{"compound": "Ba₄InBi₄", "space_group": "No. 137", "method": "Meep, on r²SCAN", "wire-grid extinction ratio (ER) at λ = 365 nm [dB]": 23.0, "transmittance of the wire-grid polariser at a wavelength of 365 nm [%]": 67}